First-principles data

We ran r2SCAN+rVV10 with HSE06 band edges on Pm-3m KZnF3(100) on Pm-3m CsPbBr3(100) and found that its valence band offset of KZnF₃ with respect to CsPbBr₃ is -3.82 eV and its conduction band offset of KZnF₃ with respect to CsPbBr₃ is 1.53 eV.
We ran r2SCAN+rVV10 with HSE06 band edges on Pnma YFeO3(001) on P42/mnm MgF2(100) and found that its valence band offset of YFeO₃ with respect to MgF₂ is 3.31 eV and its conduction band offset of YFeO₃ with respect to MgF₂ is -2.69 eV.
When orthorhombic InS(010) with a hexagonal PbI₂(0001) [4H polytype] overlayer is calculated with r2SCAN+rVV10 with HSE06 band edges, the valence band offset of PbI₂ with respect to InS is 0.185 eV and the conduction band offset of PbI₂ with respect to InS is 0.496 eV.
We ran r2SCAN+rVV10 with HSE06 band edges on tetragonal ZrO₂(100) with a scheelite-type SrZnF₄(001) overlayer and found that its valence band offset of SrZnF₄ with respect to ZrO₂ is -2.85 eV and its conduction band offset of SrZnF₄ with respect to ZrO₂ is -0.89 eV.
We ran r2SCAN+rVV10 with HSE06 band edges on rhombohedral Cs₂O(0001) with a tetragonal CuBSe₂(110) overlayer and found that its valence band offset of CuBSe₂ with respect to Cs₂O is -0.94 eV and its conduction band offset of CuBSe₂ with respect to Cs₂O is -0.87 eV.
We ran r2SCAN+rVV10 with HSE06 band edges on cubic Si(110) with an orthorhombic CaZrO₃(100) overlayer, fit 2 and found that its valence band offset of CaZrO₃ with respect to Si is -3.36 eV and its conduction band offset of CaZrO₃ with respect to Si is 1.15 eV.
When P42/nmc ZrO2(100) on Ia-3 Y2O3(110) is calculated with r2SCAN+rVV10 with HSE06 band edges, the valence band offset of ZrO₂ with respect to Y₂O₃ is 0.29 eV and the conduction band offset of ZrO₂ with respect to Y₂O₃ is 0.30 eV.
We ran r2SCAN+rVV10 with HSE06 band edges on trigonal CaMg₂As₂(10-11) with a rock-salt MgO(100) overlayer and found that its valence band offset of MgO with respect to CaMg₂As₂ is -3.16 eV and its conduction band offset of MgO with respect to CaMg₂As₂ is 1.69 eV.
When orthorhombic SrCaSn(100) with a 4H SiC(10-10) overlayer, fit 2 is calculated with r2SCAN+rVV10 with HSE06 band edges, the valence band offset of SiC with respect to SrCaSn is -1.67 eV and the conduction band offset of SiC with respect to SrCaSn is 0.851 eV.
We ran r2SCAN+rVV10 with HSE06 band edges on trigonal SrZn₂P₂(0001) with a rhombohedral LaSb₅O₁₂(10-11) overlayer and found that its valence band offset of LaSb₅O₁₂ with respect to SrZn₂P₂ is -2.80 eV and its conduction band offset of LaSb₅O₁₂ with respect to SrZn₂P₂ is 0.46 eV.
When antiperovskite K₃OI(100) with a trigonal La₂O₃(01-11) overlayer is calculated with r2SCAN+rVV10 with HSE06 band edges, the valence band offset of La₂O₃ with respect to K₃OI is -0.84 eV and the conduction band offset of La₂O₃ with respect to K₃OI is 2.08 eV.
We ran r2SCAN+rVV10 with HSE06 band edges on Pa-3 RuS2(100) on I-42m Cu2WS4(001) and found that its valence band offset of RuS₂ with respect to Cu₂WS₄ is 0.443 eV and its conduction band offset of RuS₂ with respect to Cu₂WS₄ is -0.110 eV.